Computed values

C15 Rh2Yb by r2SCAN => states at the Fermi level 2.00 per eV per atom
DyBi2O4Br [P4/mmm] by r2SCAN => field gradient Vzz (Bi) -23.3 ×10²¹ V/m², field gradient's asymmetry (Bi) 0.00, quadrupole coupling size (Bi) 238 MHz, highest NQR line (Bi) 39.6 MHz, field gradient Vzz (O) 6.53 ×10²¹ V/m², field gradient's asymmetry (O) 0.90
tellurite (TeO2), electrons as charge carriers by r2SCAN + spin-orbit coupling => Seebeck coefficient at 900 K (doping 1e+18 per cm³) -562 μV/K, Seebeck coefficient at 900 K (doping 1e+19 per cm³) -365 μV/K, Seebeck coefficient at 900 K (doping 1e+20 per cm³) -177 μV/K
CeNaRb2Br6 [P21/c, No. 14] by r2SCAN+U shifted to the HSE06 gap => refractive index at long wavelengths 1.62, electronic permittivity 2.61, refractive index at 589 nm 1.63, birefringence at long wavelengths 0.004, birefringence at 589 nm 0.004, Abbe number 51